Within r2SCAN, Ba₂Ir₂As₂N (P1̄, #2) is found to have a number of 4p electrons per arsenic atom in filled states of 3.9, an occupied As 4p band centre relative to E_F of -3.79 eV, a number of 2p electrons per nitrogen atom in filled states of 4.1 and an occupied N 2p band centre relative to E_F of -5.57 eV.
Within r²SCAN+U, Sr₃Co₂TaO₉ (C2, #5) is found to have a closest Co–O contact distance of 1.78 angstrom, a closest Ta–O contact distance of 1.93 angstrom and a closest Sr–O contact distance of 2.57 angstrom.